rhombohedral PbSi3Ge4 (No. 160) was studied in DFT (PBEsol), where its unit-cell volume (hexagonal axes) equals 563.7 Å³ and its number of formula units Z equals 3.